Calculated properties

compound	theory	interfacial separation [Å]
Cu(001)/BaO-terminated BaZrO3(001) (cubic perovskite structure) stack	r²SCAN+rVV10	2.44
Hf(0001)/BaF2(111) (fluorite structure) stack	r²SCAN+rVV10	1.88
Rh(111)/ZrSiO4(101) (zircon structure) stack	r²SCAN+rVV10	2.22
Ti(0001)/NaCl(001) (rock salt structure) stack	r²SCAN+rVV10	1.97
Cd(0001)/ZnWO4(010) (wolframite structure) stack	r²SCAN+rVV10	2.66